First-principles data

## As2InSn7 (P1, No. 1)
r2SCAN+rVV10 results
unit cell volume: 329.7 Å³
number of formula units Z: 1

## Cs2Se3Sn (Cmcm, No. 63)
HSE06 results
unit cell volume: 935.4 Å³
number of atoms in the cell: 24

## Cu3InZn3 (P4/nmm, No. 129)
r2SCAN results
unit cell volume (70 atoms): 1002 Å³

## Al4LaNb (F-43m, No. 216)
MACE-MPA-0 (machine-learned potential) results
unit cell volume (24 atoms): 449.9 Å³

## MnNbVO6 (R3)
PBE+U results
unit cell volume (hexagonal axes, Z = 9): 1068 Å³

## TaVO5 (Pm)
PBE results
unit cell volume: 90.32 Å³
number of formula units Z: 1

## rutile-type O2W
PBE results
unit cell volume (Z = 2): 67.76 Å³

## C10CaThY6 (Pm, No. 6)
r2SCAN results
unit cell volume: 593.6 Å³
number of formula units Z: 2